Computed values

crystal & space group & system & method & result \\
\hline
MgBe3Ge4P8 & C2 & -0.75% biaxial strain in the (001) plane & HSE06 & calculated direct band gap 1.759 eV; directionally averaged hole effective mass (harmonic mean) 0.319 m_0; E_strained − E_unstrained 1.332 meV atom⁻¹; average in-plane stress (tensile positive) -1.478 GPa \\
BiInTa2O8 & P-1 & electrons & HSE06+SOC & Seebeck coefficient at 900 K and a carrier concentration of 1e+18 cm⁻³ -775 μV/K; Seebeck coefficient at 900 K and a carrier concentration of 1e+19 cm⁻³ -577 μV/K; Seebeck coefficient at 900 K and a carrier concentration of 1e+20 cm⁻³ -378 μV/K; Seebeck coefficient at 900 K and a carrier concentration of 1e+21 cm⁻³ -179 μV/K \\
Mg30TiVO32 & P4/mmm & - & HSE06 & maximum magnitude of the atomic-sphere moment μ(V) 2.19 Bohr magnetons; maximum magnitude of the atomic-sphere moment μ(Ti) 1.29 Bohr magnetons \\
ZrNbAl6 & P4/mmm & (101) facet & r2SCAN & E_vac − E_F 4.37 eV \\